| Crystal | Space group | Functional | Magnetic moment [μB/formula unit] |
|---|---|---|---|
| HfLi2F6 | P-31m | r2SCAN meta-GGA | 0.00 |